Calculated properties

Task: estimate the r2SCAN meta-GGA result for Ni₅MgB₂ in Immm, orthorhombic.
Answer: optical reflectivity R at 450 nm 48 %, optical reflectivity R at 550 nm 59 %, optical reflectivity R at 633 nm 65 % and optical reflectivity R at 650 nm 65 %

Q: What does r2SCAN meta-GGA give for Zr₆C₃O₂ in C2/m, monoclinic?
A: The optical reflectivity R at 450 nm is 45 %, the optical reflectivity R at 550 nm is 52 %, the optical reflectivity R at 633 nm is 57 % and the optical reflectivity R at 650 nm is 57 %.

Q: What does r2SCAN meta-GGA give for Fe₃Mn in I4/mmm, tetragonal?
A: The optical reflectivity R at 450 nm is 59 %, the optical reflectivity R at 550 nm is 64 %, the optical reflectivity R at 633 nm is 66 % and the optical reflectivity R at 650 nm is 67 %.

Q: What does r2SCAN+rVV10 give for LaP in P6₃/mmc, hexagonal?
A: The optical reflectivity R at 450 nm is 35 %, the optical reflectivity R at 550 nm is 33 %, the optical reflectivity R at 633 nm is 32 % and the optical reflectivity R at 650 nm is 31 %.

Task: estimate the r2SCAN meta-GGA result for Sc6AgZn5 in Cmmm.
Answer: optical reflectivity R at 450 nm 46 %, optical reflectivity R at 550 nm 47 %, optical reflectivity R at 633 nm 48 % and optical reflectivity R at 650 nm 48 %

Q: What does r2SCAN meta-GGA give for AlPrSi₂ in P3̄m1, trigonal?
A: The optical reflectivity R at 450 nm is 48 %, the optical reflectivity R at 550 nm is 50 %, the optical reflectivity R at 633 nm is 52 % and the optical reflectivity R at 650 nm is 52 %.

Task: estimate the r2SCAN meta-GGA result for Ag₂CuPd₃ in Cmmm, orthorhombic.
Answer: optical reflectivity R at 450 nm 51 %, optical reflectivity R at 550 nm 58 %, optical reflectivity R at 633 nm 62 % and optical reflectivity R at 650 nm 63 %

Q: What does r2SCAN meta-GGA give for GaAu₂Cu₅ in I4/mmm, tetragonal?
A: The optical reflectivity R at 450 nm is 51 %, the optical reflectivity R at 550 nm is 68 %, the optical reflectivity R at 633 nm is 83 % and the optical reflectivity R at 650 nm is 85 %.

Q: What does r2SCAN meta-GGA give for Ca2MgAg4Ga3 in P-4m2?
A: The optical reflectivity R at 450 nm is 57 %, the optical reflectivity R at 550 nm is 78 %, the optical reflectivity R at 633 nm is 80 % and the optical reflectivity R at 650 nm is 80 %.

Task: estimate the r2SCAN meta-GGA result for Ta2Co3Ni3 in Pmmm.
Answer: optical reflectivity R at 450 nm 62 %, optical reflectivity R at 550 nm 64 %, optical reflectivity R at 633 nm 63 % and optical reflectivity R at 650 nm 62 %

Task: estimate the r2SCAN+rVV10 result for Cu₂YRbSb₂ in P3̄m1, trigonal.
Answer: optical reflectivity R at 450 nm 40 %, optical reflectivity R at 550 nm 40 %, optical reflectivity R at 633 nm 45 % and optical reflectivity R at 650 nm 45 %

Q: What does r2SCAN meta-GGA give for Zn₃Pr₂Ge₆ in Cmcm, orthorhombic?
A: The optical reflectivity R at 450 nm is 59 %, the optical reflectivity R at 550 nm is 55 %, the optical reflectivity R at 633 nm is 54 % and the optical reflectivity R at 650 nm is 55 %.

Q: What does r2SCAN meta-GGA give for Ga₁₀ZnLa₂ in I4/mmm, tetragonal?
A: The optical reflectivity R at 450 nm is 63 %, the optical reflectivity R at 550 nm is 64 %, the optical reflectivity R at 633 nm is 64 % and the optical reflectivity R at 650 nm is 65 %.

Q: What does r2SCAN meta-GGA give for Ca2IrAl3 in P63/mmc?
A: The optical reflectivity R at 450 nm is 54 %, the optical reflectivity R at 550 nm is 49 %, the optical reflectivity R at 633 nm is 53 % and the optical reflectivity R at 650 nm is 52 %.

Q: What does r2SCAN meta-GGA give for Y3MgRh2 in Ibam?
A: The optical reflectivity R at 450 nm is 45 %, the optical reflectivity R at 550 nm is 51 %, the optical reflectivity R at 633 nm is 57 % and the optical reflectivity R at 650 nm is 57 %.

Task: estimate the r2SCAN meta-GGA result for VHf₅Sb₂ in I4/mcm, tetragonal.
Answer: optical reflectivity R at 450 nm 48 %, optical reflectivity R at 550 nm 50 %, optical reflectivity R at 633 nm 54 % and optical reflectivity R at 650 nm 54 %